First-principles data

P63/mmc WSe2(0001) on P42/mnm MgF2(101) / r²SCAN+rVV10 / work of separation per unit area: 0.28 J/m^2 / closest atomic contact across the interface: 3.11 Å / interface dipole: 0.00 eV
Pm-3m LaZn(110) on F-43m CdS(110) / r²SCAN+rVV10 / closest atomic contact across the interface: 2.55 Å / interface dipole: -1.27 eV
alpha-TeO<sub>2</sub> (P4<sub>1</sub>2<sub>1</sub>2), Br<sub>O</sub>, 1 in 16 / DD-r²SCANH / calculated gap between the highest occupied and lowest unoccupied levels: 2.007 eV / net spin magnetic moment per cell: 1 μB / largest on-site spin moment: 0.575 μB
YRhTe (F-43m), at 600 K / r²SCAN / median free path ℓ of the phonons that carry heat: 12 nm / median speed of heat-carrying phonons: 2.3 km/s / median lifetime of heat-carrying phonons: 4.5 ps